{"formula": "HfWRuC", "sg": "P-6m2, hexagonal", "xc": "r²SCAN", "density of states N(E) averaged over approximately EF ± 0.2 eV [states/eV per atom]": 0.447}
{"formula": "KAgPuCl₆", "sg": "P-31c, trigonal", "xc": "r2SCAN+rVV10", "hole effective mass mh* in the (001) plane [m₀]": 19}
{"formula": "Fe₂PtNiN", "sg": "P4/mmm, tetragonal", "case": "Co-on-Ni substitution, 1-in-6 replacement", "xc": "GGA-PBEsol", "energy of substitution [eV]": -0.05}
{"formula": "SrMn₆Ge₆", "sg": "Cmmm, orthorhombic", "xc": "r²SCAN", "Vzz(Sr) [×10²¹ V/m²]": -1.48, "asymmetry parameter of the electric field gradient at Sr": 0.29, "Sr NQCC (absolute value) [MHz]": 10.9, "highest NQR transition frequency for Sr [MHz]": 1.80}